Cr3AlN2 [No. 194] (on the lattice of Ti3AlN2) was studied in r2SCAN, where its mean NN distance equals 2.187 Å and its average Cr-site bond length (first coordination sphere) equals 2.090 Å.